Calculated properties

Crystal  Symmetry  System  Theory  Remark  Result
FeCoNi6  Pmm2  -  DFT-PBEsol  doubtful  density of states within about 0.2 eV of the Fermi level 1.123 states/eV per atom; spin polarisation near the Fermi level -70.11 %; largest spin moment on one atom 2.733 μB
C10H18Cu2N4O10  #2  -  r2SCAN+rVV10  -  nearest neighbours (H–O) 0.97 Å; nearest neighbours (N–H) 1.02 Å; nearest neighbours (H–C) 1.08 Å; nearest neighbours (C–O) 1.24 Å; nearest neighbours (C–C) 1.39 Å; nearest neighbours (Cu–O) 1.95 Å
Ge3 La5 N1  #140  -  r2SCAN+rVV10  -  volume 27 Å³/atom
Au1 Pd5 Ti6  #65  -  DFT-r2SCAN  -  mean Bader charge (Ti) 1.26 e; mean Bader charge (Pd) -1.22 e; mean Bader charge (Au) -1.47 e
cuprous oxide  #63  -  DFT-r2SCAN  elastically unstable  elastic constant (C44) 23.0 GPa; elastic constant (C55) 6.8 GPa; elastic constant (C66) -2.5 GPa
Cr4Zn2CAs  P-3m1  -  WC  -  density of states within about 0.2 eV of the Fermi level 1.058 states/eV per atom; largest spin moment on one atom 0.000 μB
Ca1 K2 O12 P4  #82  -  DFT-r2SCAN  -  energy above hull 0.0 meV/atom; cohesive energy 5.30 eV/atom; density 2.70 g/cm³
SO2  P1  at 2 GPa  HSE06+D3  -  lowest optical phonon at the zone centre (negative if imaginary) 63.98 cm⁻¹
Cl1 Lu1 O4 Sb2  #123  neutral antimony on the lutetium site, 32-atom cell, chemical potentials of the pure elements  DFT-HSE06  doubtful: it includes the strain energy of another functional's geometry  formation energy 7.9 eV
ruthenium ditelluride  #12  -  r2SCAN+rVV10  -  layer electron affinity 4.16 eV; layer thickness between outermost nuclei 3.61 Å; layer spacing in the crystal 6.37 Å; shortest contact between layers 3.70 Å
Ca2 Ge1 Pd3  #166  -  DFT-r2SCAN  -  width of hyperbolic range 0.00 eV; mean interband ε2 from 800 to 2500 nm 42
C10H8Cu3I3N2S  #2  -  r2SCAN+rVV10  -  electron mass (at 8° from [10−1]) 2.6 m_e; electron mass (at 12° from b) 7.1 m_e; electron mass (at 16° from [101]) 32 m_e
La5 P1 Si3  #193  -  DFT-r2SCAN  -  electrons per atom (filled shells, La 5d) 2.0; electrons per atom (filled shells, La 4f) 0.2; band centre from the Fermi level (filled shells, La 4f) -1.21 eV; electrons per atom (filled shells, Si 3p) 3.1; band centre from the Fermi level (filled shells, Si 3p) -1.28 eV; electrons per atom (filled shells, P 3p) 3.7
Al6 Ba5  #187  -  WC  -  calculated band gap 0.0 eV
Ni1 O3 Zr1  #148  biaxially strained by +1.5% in the (10-10) plane  DFT-r2SCAN  -  calculated band gap 2.7 eV
Cu8 Fe2 O21 P4  #12  -  r2SCAN+U  -  net magnetic moment 0.0 μB/atom